Calculations on interstitial Cl in amorphous ZrSiO4 (mean over sites) with HSE06 (remark: this method failed its lab check; a learned potential made the glass) yield a U_eff (q = 0) of -0.82 eV.
With HSE06, we obtain for H_O in melt-quenched amorphous HfO (atomic ratio Hf:O = 33.3:66.7) (mean over sites) (remark: this method failed its lab check; a learned potential made the glass; only 3 of 6 sites gave a value) a U_eff (q = 0) of -0.10 eV.
Calculations on Ni_Si in melt-quenched amorphous HfSiNO (atomic ratio Hf:Si:N:O = 18.2:18.2:18.2:45.5) (mean over sites) with HSE06 (remark: this method failed its lab check in oxides; a learned potential made the glass) yield a U_eff (q = -2) of 2.06 eV.
Calculations on interstitial Cu in amorphous Al2SiO5 (mean over sites) with HSE06 (remark: this method failed its lab check; a learned potential made the glass; HSE06 spreads holes too much in silica) yield a U_eff (q = +1) of 3.26 eV and a U_eff (q = 0) of -0.90 eV.
Calculations on H_N in melt-quenched amorphous AlN (atomic ratio Al:N = 50:50) (mean over sites) with HSE06 (remark: this method failed its lab check in oxides; a learned potential made the glass) yield a U_eff (q = +1) of -0.38 eV.
Calculations on Zr_Al in melt-quenched amorphous AlMgO (atomic ratio Al:Mg:O = 28.6:14.3:57.1) (mean over sites) with HSE06 (remark: this method failed its lab check; a learned potential made the glass) yield a U_eff (q = 0) of -0.45 eV.
Calculations on As_O in melt-quenched amorphous ZrO (atomic ratio Zr:O = 33.3:66.7) (mean over sites) with HSE06 (remark: this method failed its lab check; a learned potential made the glass) yield a U_eff (q = 0) of -0.65 eV.